Calculated properties

Q: What does r2SCAN+rVV10 give for InTi3Se6 in P-3m1?
A: The net moment per formula unit is 0.00 μB.

Q: What does HLE17 give for ZrMnRh2 in P4/mmm?
A: The magnetic moment is 0.00 μB per formula unit.

Q: What does r2SCANh give for molybdenum trichloride (MoCl3) in P63/mcm?
A: The total spin moment is 0.00 μB per formula unit.

Task: estimate the rev-vdW-DF2 result for Ge3As2P in C2/m.
Answer: total spin moment 0.00 μB/formula unit